{"compound": "Hf4InC2As", "space_group": "P-6m2, hexagonal", "method": "DFT (PBEsol)", "unit-cell volume [Å³]": 130.7, "number of formula units Z": 1}